Simulation summary

- HfZrO₄ [Pmmn]: DFT (r2SCAN) conventional cell volume (12 atoms) 134.3 Å³, volume per atom 11.20 Å³
- MnRu₅ [Amm2]: DFT (PBEsol) conventional cell volume 154.6 Å³, number of atoms in the cell 12, volume per atom 12.88 Å³
- Zn₉Se₈Cl₂ [P-4m2]: r2SCAN+rVV10 conventional cell volume 430.2 Å³, number of formula units Z 1
- TiV2Cr [Immm]: DFT (r2SCAN) conventional cell volume 108.8 Å³, number of formula units Z 2
- cubic NiO: DFT (PBEsol) (remark: doubtful) conventional cell volume 68.72 Å³, number of atoms in the cell 8
- GaAlNP [Pmc21]: SCAN+rVV10 conventional cell volume (8 atoms) 119.9 Å³, volume per atom 14.98 Å³
- NaTlBa₂Te₄ [I-42m]: r2SCAN+rVV10 conventional cell volume (Z = 2) 554.1 Å³
- CrB-type ZrSi: DFT (LDA) conventional cell volume (8 atoms) 135.3 Å³, volume per atom 16.91 Å³
- BaMnO₃ [P6₃mc]: vdW-DF2 conventional cell volume 145.7 Å³, number of formula units Z 2
- Ni6In2BiSb [Pmm2]: DFT (PBEsol) conventional cell volume 155.9 Å³, number of formula units Z 1
- rutile VO₂ [P4₂/mnm]: DFT (PBEsol) conventional cell volume (6 atoms) 57.66 Å³
- SrCd3Ga2 [P6/mmm]: DFT (r2SCAN) conventional cell volume 142.2 Å³, number of atoms in the cell 6